Computed values

formula	symmetry	system	functional	result
LiSrAs	P-6m2	-	DFT (PBEsol)	lowest optical phonon at the zone centre (negative if imaginary) 94.52 cm⁻¹
tetragonal HfHgPd	P4/nmm	-	DFT (PBEsol)	lowest optical phonon at the zone centre (negative if imaginary) 56.01 cm⁻¹
tetragonal LaRhSi	P4/nmm	-	optPBE-vdW	volume 21.4 Å³/atom
monoclinic C17H16BrNO	P21	-	HSE06 hybrid DFT	calculated least direct gap 3.47 eV; calculated band gap with spin-orbit coupling 3.47 eV
tetragonal Ag4BaIn2	I4/mcm	-	r2SCAN meta-GGA	reflectance (450 nm) 58 %; reflectance (550 nm) 57 %; reflectance (633 nm) 51 %; reflectance (650 nm) 51 %
triclinic Bi2B8O15 (bismuth octaborate)	P-1	-	r2SCAN meta-GGA	elastic constant (C11) 136 GPa; elastic constant (C12) 32.1 GPa; elastic constant (C13) 7.2 GPa; elastic constant (C22) 147 GPa; elastic constant (C23) -1.2 GPa; elastic constant (C33) 50.8 GPa
NdZnSn	P63/mmc	-	r2SCAN meta-GGA	bulk modulus 68 GPa
Ge (germanium)	-	Bi–C complex (Bi_{Ge}–C_{Ge})	r2SCAN meta-GGA	binding energy (positive if they attract) (Bi_Ge(+1) + C_Ge(0) → Bi_Ge–C_Ge(+1)) 0.10 eV
Ni(001) in contact with TaN-terminated ε-TaN-type TaN(0001)	-	-	r²SCAN+rVV10	work of separation 3.11 J/m²; work of adhesion (at most twice the metal's surface energy) 3.11 J/m²; contact angle 86 degrees; spacing 1.87 Å
hexagonal Ba2NbO6Zr	P-6m2	-	r2SCAN meta-GGA	volume 15.2 Å³/atom
In2Al2PAs3	Pmm2	-	HSE06 hybrid DFT	calculated widest gap near the Fermi level 1.680 eV; calculated gap between filled and empty levels 1.680 eV
monoclinic Bi2PdRhSr	P21/m	-	r²SCAN+rVV10	plasma frequency 4.00 eV; rms Fermi velocity 5.13 ×10⁵ m/s; resistivity times mean free path 16.7 ×10⁻¹⁶ Ω m²; lowest plasma frequency 2.93 eV; highest plasma frequency 4.47 eV; resistivity times mean free path along best axis 13.4 ×10⁻¹⁶ Ω m²
triclinic C34H20CaO8	P-1	-	r²SCAN+rVV10	elastic constant (C11) 19.0 GPa; elastic constant (C12) 13.8 GPa; elastic constant (C13) 31.9 GPa; elastic constant (C22) 16.0 GPa; elastic constant (C23) 34.0 GPa; elastic constant (C33) 94.4 GPa
monoclinic Sc3SnZr	P21/m	-	r2SCAN meta-GGA	elastic constant (C11) 118 GPa; elastic constant (C12) 54.8 GPa; elastic constant (C13) 49.6 GPa; elastic constant (C22) 134 GPa; elastic constant (C23) 44.4 GPa; elastic constant (C33) 132 GPa
tetragonal Ag2Cl7CsK2	I4/mmm	-	r²SCAN+rVV10	mean Bader charge (Cs) 0.87 e; mean Bader charge (K) 0.88 e; mean Bader charge (Ag) 0.83 e; mean Bader charge (Cl) -0.61 e
half-Heusler ZrCoSb	F-43m	-	r2SCAN meta-GGA	magnetic moment 0.00 μB/atom